Computed values

Ar(111) on AgInO$_2$(01$\bar{1}$2), fit 3 / r2SCAN+rVV10 / work of separation 0.207 J/m² / shortest distance across 3.23 Å / interface dipole -0.374 eV
P63/mmc Mg(10-11) on Pnma Ca2Si(001) / r2SCAN+rVV10 (remark: this method failed a lab check: work of separation) / work of separation 1.08 J/m²
I4/mcm Ta2Si(101) on P42/nmc ZrO2(001) / r2SCAN+rVV10 (remark: this method failed a lab check: work of separation) / work of separation 2.17 J/m²
Pm-3m KMgF3(100) on F-43m GaAs(100) / r2SCAN+rVV10 / work of separation 0.645 J/m² / shortest distance across 2.04 Å / interface dipole -0.663 eV